Calculations on Pd5Cu4In (space group P4/mmm) with r2SCAN yield a stiffness coefficient c11 of 186 GPa, a stiffness coefficient c12 of 157 GPa, a stiffness coefficient c13 of 148 GPa, a stiffness coefficient c33 of 210 GPa, a stiffness coefficient c44 of 90.8 GPa and a stiffness coefficient c66 of 96.9 GPa. Calculations on VFeRu2 (space group Fm-3m) with r2SCAN yield a stiffness coefficient c11 of 414 GPa, a stiffness coefficient c12 of 176 GPa and a stiffness coefficient c44 of 130 GPa. With r2SCAN+rVV10, we obtain for CsDySiS4 (space group P212121) a stiffness coefficient c11 of 57.9 GPa, a stiffness coefficient c12 of 16.4 GPa, a stiffness coefficient c13 of 11.1 GPa, a stiffness coefficient c22 of 75.7 GPa, a stiffness coefficient c23 of 11.7 GPa and a stiffness coefficient c33 of 51.5 GPa. Calculations on BiNb3(PO4)6 (space group R3, #146) with r2SCAN yield a stiffness coefficient c11 of 104 GPa, a stiffness coefficient c12 of 30.5 GPa, a stiffness coefficient c13 of 41.4 GPa, a stiffness coefficient c33 of 70.8 GPa, a stiffness coefficient c44 of 45.0 GPa and a stiffness coefficient c14 of -14.8 GPa. Calculations on SrLaTa2O3N3 (space group P1, #1) with r2SCAN yield a stiffness coefficient c11 of 312 GPa, a stiffness coefficient c12 of 89.2 GPa, a stiffness coefficient c13 of 135 GPa, a stiffness coefficient c22 of 300 GPa, a stiffness coefficient c23 of 132 GPa and a stiffness coefficient c33 of 204 GPa. Calculations on AsS5F (space group P1, #1) with r2SCAN+rVV10 yield a stiffness coefficient c44 of 8.8 GPa, a stiffness coefficient c55 of 3.3 GPa, a stiffness coefficient c66 of 10.3 GPa, a stiffness coefficient c14 of 2.7 GPa, a stiffness coefficient c15 of -0.2 GPa and a stiffness coefficient c16 of -3.3 GPa. Calculations on C15H13KN2OS2 (space group P-1, #2) with r2SCAN+rVV10 yield a stiffness coefficient c24 of 0.8 GPa, a stiffness coefficient c25 of -2.0 GPa, a stiffness coefficient c26 of 2.4 GPa, a stiffness coefficient c34 of 1.1 GPa, a stiffness coefficient c35 of -1.5 GPa and a stiffness coefficient c36 of 1.1 GPa. Calculations on PdCu2Ga2 (space group C2/m) with r2SCAN yield a stiffness coefficient c44 of 84.0 GPa, a stiffness coefficient c55 of 48.7 GPa, a stiffness coefficient c66 of 77.9 GPa, a stiffness coefficient c15 of 1.8 GPa, a stiffness coefficient c25 of 10.4 GPa and a stiffness coefficient c35 of -24.4 GPa. With r2SCAN+rVV10, we obtain for Y6P2Te3Se (space group C2/m) a stiffness coefficient c46 of -9.7 GPa. Calculations on Ag2AuGe (space group F-43m, #216) with r2SCAN (remark: elastically unstable) yield a stiffness coefficient c11 of 104 GPa, a stiffness coefficient c12 of 106 GPa and a stiffness coefficient c44 of 27.8 GPa. Calculations on calcium triphosphide (space group C2/m, #12) with r2SCAN yield a stiffness coefficient c46 of -8.6 GPa. Calculations on CrMnB4 (space group P6/mmm, #191) with r2SCAN yield a stiffness coefficient c11 of 579 GPa, a stiffness coefficient c12 of 124 GPa, a stiffness coefficient c13 of 63.9 GPa, a stiffness coefficient c33 of 319 GPa and a stiffness coefficient c44 of 138 GPa. With r2SCAN, we obtain for CaY5Ag4 (space group P4/mmm, #123) a stiffness coefficient c11 of 85.9 GPa, a stiffness coefficient c12 of 39.4 GPa, a stiffness coefficient c13 of 37.9 GPa, a stiffness coefficient c33 of 80.8 GPa, a stiffness coefficient c44 of 28.7 GPa and a stiffness coefficient c66 of 25.6 GPa. With r2SCAN, we obtain for SrZnAl2 (space group Cmcm, #63) a stiffness coefficient c11 of 112 GPa, a stiffness coefficient c12 of 24.5 GPa, a stiffness coefficient c13 of 34.0 GPa, a stiffness coefficient c22 of 73.6 GPa, a stiffness coefficient c23 of 13.0 GPa and a stiffness coefficient c33 of 123 GPa. With r2SCAN, we obtain for Ca6N3H2Br (space group P-3m1, #164) a stiffness coefficient c11 of 139 GPa, a stiffness coefficient c12 of 36.0 GPa, a stiffness coefficient c13 of 22.6 GPa, a stiffness coefficient c33 of 86.1 GPa, a stiffness coefficient c44 of 31.6 GPa and a stiffness coefficient c14 of 3.2 GPa. With r2SCAN+U+rVV10, we obtain for Mn(H2PO4)2·4H2O (space group P-1, #2) a stiffness coefficient c24 of -0.6 GPa, a stiffness coefficient c25 of 3.4 GPa, a stiffness coefficient c26 of 7.4 GPa, a stiffness coefficient c34 of -2.4 GPa, a stiffness coefficient c35 of 2.2 GPa and a stiffness coefficient c36 of -1.6 GPa. With r2SCAN+U, we obtain for Sr6Fe5O15 (space group P1) a stiffness coefficient c45 of 13.1 GPa, a stiffness coefficient c46 of 14.0 GPa and a stiffness coefficient c56 of 13.6 GPa. With r2SCAN, we obtain for kesterite Cu2BeSnSe4 a stiffness coefficient c11 of 95.1 GPa, a stiffness coefficient c12 of 54.5 GPa, a stiffness coefficient c13 of 54.8 GPa, a stiffness coefficient c33 of 94.6 GPa, a stiffness coefficient c44 of 41.7 GPa and a stiffness coefficient c66 of 42.3 GPa. With r2SCAN, we obtain for MnGaSn (space group I4/mmm, #139) a stiffness coefficient c11 of 101 GPa, a stiffness coefficient c12 of 45.0 GPa, a stiffness coefficient c13 of 41.4 GPa, a stiffness coefficient c33 of 149 GPa, a stiffness coefficient c44 of 42.9 GPa and a stiffness coefficient c66 of 35.3 GPa. Calculations on BaV10O15 (space group Cmce, #64) with r2SCAN+U yield a stiffness coefficient c44 of 107 GPa, a stiffness coefficient c55 of 107 GPa and a stiffness coefficient c66 of 85.2 GPa. Calculations on Sr2ZnBi2 (space group Ibam, #72) with r2SCAN+rVV10 yield a stiffness coefficient c11 of 68.4 GPa, a stiffness coefficient c12 of 22.9 GPa, a stiffness coefficient c13 of 21.6 GPa, a stiffness coefficient c22 of 75.5 GPa, a stiffness coefficient c23 of 16.1 GPa and a stiffness coefficient c33 of 68.7 GPa. Calculations on calcium metatantalate (space group P-31m, #162) with r2SCAN yield a stiffness coefficient c11 of 281 GPa, a stiffness coefficient c12 of 141 GPa, a stiffness coefficient c13 of 59.1 GPa, a stiffness coefficient c33 of 111 GPa, a stiffness coefficient c44 of 44.8 GPa and a stiffness coefficient c15 of 13.0 GPa. With r2SCAN+rVV10, we obtain for La3ZnO (space group Cmcm, #63) a stiffness coefficient c11 of 98.3 GPa, a stiffness coefficient c12 of 37.0 GPa, a stiffness coefficient c13 of 43.3 GPa, a stiffness coefficient c22 of 81.2 GPa, a stiffness coefficient c23 of 40.9 GPa and a stiffness coefficient c33 of 103 GPa. Calculations on SrGaC (space group C2/m) with r2SCAN yield a stiffness coefficient c11 of 96.1 GPa, a stiffness coefficient c12 of 29.6 GPa, a stiffness coefficient c13 of 30.7 GPa, a stiffness coefficient c22 of 99.1 GPa, a stiffness coefficient c23 of 19.6 GPa and a stiffness coefficient c33 of 79.4 GPa. Calculations on Sc4Zn3Sn (space group R-3m, #166) with r2SCAN yield a stiffness coefficient c11 of 162 GPa, a stiffness coefficient c12 of 50.4 GPa, a stiffness coefficient c13 of 32.6 GPa, a stiffness coefficient c33 of 162 GPa, a stiffness coefficient c44 of 37.6 GPa and a stiffness coefficient c14 of -26.2 GPa. With r2SCAN, we obtain for Ti5TaIr2 (space group P-4m2, #115) a stiffness coefficient c11 of 301 GPa, a stiffness coefficient c12 of 127 GPa, a stiffness coefficient c13 of 139 GPa, a stiffness coefficient c33 of 305 GPa, a stiffness coefficient c44 of 44.1 GPa and a stiffness coefficient c66 of 36.2 GPa. With r2SCAN, we obtain for CaRuGe2 (space group P21/m) a stiffness coefficient c11 of 177 GPa, a stiffness coefficient c12 of 62.5 GPa, a stiffness coefficient c13 of 66.9 GPa, a stiffness coefficient c22 of 114 GPa, a stiffness coefficient c23 of 86.6 GPa and a stiffness coefficient c33 of 156 GPa. With r2SCAN+U and HSE06, we obtain for Mn2VO3(PO4) (space group Cm, #8) a stiffness coefficient c46 of 2.5 GPa. Calculations on Ca3Ag2AuIn3 (space group P-62m) with r2SCAN yield a stiffness coefficient c11 of 85.9 GPa, a stiffness coefficient c12 of 35.8 GPa, a stiffness coefficient c13 of 51.6 GPa, a stiffness coefficient c33 of 52.4 GPa and a stiffness coefficient c44 of 30.8 GPa. Calculations on CaCo2(P2O7)2 (space group P1, #1) with r2SCAN+U yield a stiffness coefficient c24 of -5.1 GPa, a stiffness coefficient c25 of 8.1 GPa, a stiffness coefficient c26 of 26.5 GPa, a stiffness coefficient c34 of -17.2 GPa, a stiffness coefficient c35 of -2.7 GPa and a stiffness coefficient c36 of 5.0 GPa. With r2SCAN, we obtain for BaNiGa3 (space group Cmcm, #63) a stiffness coefficient c11 of 86.3 GPa, a stiffness coefficient c12 of 51.2 GPa, a stiffness coefficient c13 of 31.5 GPa, a stiffness coefficient c22 of 101 GPa, a stiffness coefficient c23 of 52.0 GPa and a stiffness coefficient c33 of 86.5 GPa. With r2SCAN+U, we obtain for FeScF6 (space group R-3, #148) a stiffness coefficient c11 of 50.6 GPa, a stiffness coefficient c12 of -27.7 GPa, a stiffness coefficient c13 of 15.9 GPa, a stiffness coefficient c33 of 82.1 GPa, a stiffness coefficient c44 of 44.1 GPa and a stiffness coefficient c14 of -22.2 GPa.